Calculated properties

crystal  space group  case  method  remark  result
BaSrNi$_2$As$_4$  #38  -  DFT (r2SCAN)  -  bandwidth of hyperbolic dispersion 0.00 eV; average imaginary part of the interband relative permittivity (800–2500 nm) 26
MgB$_4$O$_7$  #9  -  r²SCAN+rVV10  -  ρ$_{calc}$ 2.67 g cm⁻³; cohesive energy 6.58 eV atom⁻¹
Ti$_2$V$_2$Co  #139  -  PBEsol+DMFT at 600 K with a fixed double counting  -  relative DMFT spectral weight of the magnetic ions at the poorer gap edge (taken as 0 for no gap or a gap set by a wide band) 0.00 %
MgTiCo2  P4/mmm  -  DFT (r2SCAN)  -  magnetic moment 0.00 Bohr magnetons per atom
amorphous InGaZnO4  -  Te on In's site  hybrid DFT (HSE06)  this method missed its lab check; a learned potential made the glass  standard deviation of the site distribution of vertical levels for the +2 to +1 transition, referenced to the valence band top 0.35 eV; standard deviation of the site distribution of vertical levels for the 0 to +1 transition, referenced to the valence band top 0.33 eV
ScSnTaO6  P42nm  -  DFT (r2SCAN)  -  Ta 5d electron count per atom (filled states) 2.3; occupied Ta 5d band center relative to the valence band maximum -3.89 eV; O 2p electron count per atom (filled states) 5.0; occupied O 2p band center relative to the valence band maximum -2.49 eV
Ra$_4$CuAsS$_3$  #164  (10$\bar{1}$6) facet  DFT (r2SCAN)  -  surface ionization potential (IP) 2.76 eV
Ti2FeNiSb2  R3m  -  DFT (r2SCAN)  -  wavenumber of the most intense infrared band 271 cm^-1; intensity of the strongest infrared line 2834 km/mol; total infrared absorption intensity 4689 km/mol; highest longitudinal-optic (LO) polar mode frequency 338 cm^-1
Ag$_9$AlS$_6$  #1  -  DFT (r2SCAN)  -  magnetic moment 0.00 Bohr magnetons per atom
CoNi$_5$Ga$_3$GeAs$_2$  #31  -  DFT (r2SCAN)  the magnetic order is undecided  largest local moment 0.45 μB; μ$_{0M}$ 0.03 T; absolute value of the spin polarization at E$_F$ 3 %; lowest energy among non-FM spin configurations, referenced to FM 2.7 meV per magnetic atom
Ta$_3$RuCN$_3$  #6  -  DFT-PBEsol  -  formation energy per atom -0.75 eV atom⁻¹
Y6MgIn5  Cmmm  -  DFT (r2SCAN)  -  electronic density of states at the Fermi level N(E$_F$) 0.47 per eV per atom
orthorhombic Sr$_2$Ge(010)/rhombohedral Al$_2$O$_3$(0001) stack, fit 2  -  -  r²SCAN+rVV10  -  interfacial work of separation 2.15 J m⁻²; minimum atom–atom distance between film and substrate 2.36 angstrom; interface dipole Δ 1.63 eV
oldhamite (CaS)  -  hole transport  HSE06 + SOC  -  S (900 K, doping 1e+18 cm⁻³) 700 μV K⁻¹; S (900 K, doping 1e+19 cm⁻³) 502 μV K⁻¹; S (900 K, doping 1e+20 cm⁻³) 309 μV K⁻¹; S (900 K, doping 1e+21 cm⁻³) 141 μV K⁻¹
Cu$_2$ZnNiO$_5$  #166  -  r²SCAN+U  -  average volume per atom 9.8 Å^3/atom
LaHfSbO6  P-31c  at 600 K  DFT (r2SCAN)  -  cubic-to-harmonic force ratio in percent at classical thermal displacements 20; percentage contribution of four-phonon processes to the scattering of heat-carrying phonons 8; wave-like tunneling share of κ$_L$ in percent 14
HfTaSi  Fmmm  (001) surface  DFT (r2SCAN)  -  specific surface energy 2.58 J m⁻²
Tm$_2$Cu(SO$_4$)$_2$(TeO$_3$)$_2$  #2  for T = 600 K  DFT (r2SCAN)  -  50% quantile of the κ$_L$-weighted phonon frequency distribution 47 cm^-1; 90% quantile of the κ$_L$-weighted phonon frequency distribution 412 cm^-1
MnCoP  #62  (112) facet  DFT (r2SCAN)  -  specific surface energy 1.69 J m⁻²
alpha-Na$_2$S$_2$  -  -  DFT (r2SCAN)  signs depend on the cell's orientation  linear EO (Pockels) coefficient r$_{11}$ 0.14 pm/V
La$_2$NiIr$_4$Ga$_3$  #115  Ir-193 Moessbauer spectrometry  DFT (r2SCAN)  -  mean isomer shift δ with respect to metallic iridium 0.55 mm/s
YPd$_5$S  #123  -  DFT (r2SCAN)  -  EFG V$_{zz}$ (Y) 0.21 ×10²¹ V/m²; yttrium electric field gradient (EFG) asymmetry parameter 0.00; EFG V$_{zz}$ (S) 4.77 ×10²¹ V/m²; sulfur electric field gradient (EFG) asymmetry parameter 0.00; absolute value of eQV_zz/h at the sulfur nucleus 8.00 MHz; max. NQR freq. (S) 4.00 MHz
CsRbAlInO$_4$  #10  -  DD-RSH-CAM  -  theoretical minimum direct band gap 5.488 eV
Cs2KTiBr6  Immm  -  hybrid DFT (HSE06)  -  largest unsigned sphere-projected magnetic moment among titanium sites 0.86 μB